Simulation summary

- Ru2P2Se (Pmn21): r2SCAN+rVV10 cell volume (Z = 8) 610.4 Å³
- monoclinic Ga6 S1 Se5 (Cm): r2SCAN+D3(BJ) unit cell volume (24 atoms) 578.9 Å³
- orthorhombic Ca1 La2 O4 (Cmcm): DFT-HSE06 cell volume V 464.1 Å³, number of atoms in the cell 28
- cubic K2ZrF6 (potassium fluorozirconate) (Fm-3m): DFT-HSE06 conventional cell volume 666.7 Å³, number of atoms in the cell 36, volume per atom 18.52 Å³
- FeCo3Ni2Zn2N2 (Fmmm): DFT-r2SCAN volume of the unit cell (40 atoms) 421.3 Å³, volume per atom 10.53 Å³
- Cs3CrF6 (Fm-3m): DFT-PBEsol volume of the conventional unit cell 815.6 Å³, number of formula units Z 4
- monoclinic Hf1 S3 Se1 Ti1 (Cm): PET-MAD-S 1.6+D3(BJ) (machine-learned potential) unit cell volume 255.0 Å³, number of formula units Z 2
- cubic ordered Ga0.75Al0.25N (P-43m): GFN1-xTB (tight binding) unit-cell volume (8 atoms) 102.1 Å³
- hexagonal Na1 O2 Rb1 (P6_3/mmc): DFT-r2SCAN volume of the unit cell 133.8 Å³, number of formula units Z 2
- CaIrSn2 (Cmcm): DFT-r2SCAN volume of the conventional unit cell (16 atoms) 357.2 Å³
- tetragonal Ba2 O1 Te1 (P4/mmm): DFT-r2SCAN unit cell volume (Z = 1) 139.6 Å³
- tetragonal Co2 Dy1 Si2 (I4/mmm): SevenNet-l3i5 (machine-learned potential) volume of the conventional unit cell 146.8 Å³, number of formula units Z 2
- tetragonal WSi2 (I4/mmm): r2SCANh unit-cell volume 79.92 Å³, number of formula units Z 2
- tetragonal Au4 Sc1 (I4/m): optPBE-vdW unit cell volume (Z = 2) 183.6 Å³
- orthorhombic Ba1 Mn3 O4 (Pmn2_1): r2SCAN+U unit cell volume (Z = 2) 246.4 Å³
- LaLiAuAg (R3m): DFT-r2SCAN conventional cell volume (hexagonal axes) 270.5 Å³, number of formula units Z 3